1. Sr2RuS4 (I4/mmm, tetragonal), pressure: 2 GPa: SCAN+rVV10 density of states within about 0.2 eV of the Fermi level 0.607 states/eV per atom
2. VCoPtPd (I-4m2, tetragonal), (1 0 0) slab, 3.7 Å thick layer: r²SCAN (remark: doubtful) density of states within about 0.2 eV of the Fermi level 0.793 states/eV per atom, spin polarisation near the Fermi level 24.36 %, largest spin moment on one atom 1.807 μB
3. Zn8PdPt (P4/m, tetragonal): r²SCAN density of states within about 0.2 eV of the Fermi level 0.199 states/eV per atom
4. CoPd7 (Fm-3m, cubic): HSE06 density of states within about 0.2 eV of the Fermi level 0.449 states/eV per atom, spin polarisation near the Fermi level -60.30 %, largest spin moment on one atom 2.596 μB
5. NiAuSn2 (P-3m1): r²SCAN density of states within about 0.2 eV of the Fermi level 0.425 states/eV per atom, mean Fermi velocity 7.734 10⁵ m/s, Drude plasma energy (mean over directions) 6.439 eV, Drude plasma energy (in the basal plane) 7.048 eV, Drude plasma energy (along c) 5.001 eV, resistivity times mean free path, ρλ (mean over directions) 10.53 10⁻¹⁶ Ω m²
6. Rb2Sc2P2S (I4/mmm, tetragonal): LDA density of states within about 0.2 eV of the Fermi level 0.335 states/eV per atom
7. Au2CuGa (Fm-3m, cubic), fixed Au2CuSn cell: PBEsol density of states within about 0.2 eV of the Fermi level 0.346 states/eV per atom, mean Fermi velocity 10.11 10⁵ m/s
8. CuTi2Sb3 (P-4m2), on the lattice of CuTa2Sb3: HSE06 density of states within about 0.2 eV of the Fermi level 0.446 states/eV per atom, shear modulus (Hill average) 58.49 GPa, Young's modulus (Hill average) 147.8 GPa, elastic constant C11 177.4 GPa, elastic constant C12 85.46 GPa, elastic constant C13 60.04 GPa
9. IrNi4Ag (P3m1, trigonal): PBEsol density of states within about 0.2 eV of the Fermi level 1.611 states/eV per atom, spin polarisation near the Fermi level -62.21 %, shear modulus (Hill average) 74.91 GPa, Young's modulus (Hill average) 201.5 GPa, elastic constant C11 361.2 GPa, elastic constant C12 182.7 GPa
10. ZrTa3C4 (C2/m, monoclinic), -0.8% [100] uniaxial strain: PBEsol density of states within about 0.2 eV of the Fermi level 0.295 states/eV per atom, energy relative to the unstrained cell 1.036 meV/atom, uniaxial stress, positive in tension -3.652 GPa
11. HfVS3Te (P3m1), -3% biaxial strain in the (0001) plane: LDA density of states within about 0.2 eV of the Fermi level 0.494 states/eV per atom, spin polarisation near the Fermi level 14.49 %, largest spin moment on one atom 0.889 μB
12. CoPt3 (R-3m, rhombohedral), (11-20) slab, 4.1 Å thick layer: optB88-vdW density of states within about 0.2 eV of the Fermi level 1.605 states/eV per atom, spin polarisation near the Fermi level -56.85 %, largest spin moment on one atom 2.150 μB
13. Hf3SnC (Pm-3m, cubic): PBEsol+SOC density of states within about 0.2 eV of the Fermi level 0.737 states/eV per atom
14. Zr3S2Se2Te2 (P-3m1): r²SCAN+D3(BJ) density of states within about 0.2 eV of the Fermi level 0.137 states/eV per atom
15. Zr4AgGa (I422, tetragonal), -0.8% [100] uniaxial strain: PBEsol density of states within about 0.2 eV of the Fermi level 1.101 states/eV per atom, energy relative to the unstrained cell 0.433 meV/atom, uniaxial stress, positive in tension -0.769 GPa
16. CrVZrN3 (P3m1, trigonal), (0001) biaxial strain, ε = +1.5%: LDA density of states within about 0.2 eV of the Fermi level 0.581 states/eV per atom, spin polarisation near the Fermi level -3.11 %, largest spin moment on one atom 1.671 μB, magnetocrystalline anisotropy (positive for an easy axis) -0.001 meV/atom, magnetocrystalline anisotropy per volume (positive for an easy axis) -0.012 MJ/m³, orbital moment of the most magnetic element -0.019 μB